Formula; Symmetry; Method; Formation energy relative to the convex hull [meV/atom]; Cohesive energy E_c [eV atom⁻¹]; D_calc [g/cm³]; DFT+SOC formation energy [eV atom⁻¹]
RaNH; I4mm; r²SCAN; 0.0; 3.47; 6.94; -0.607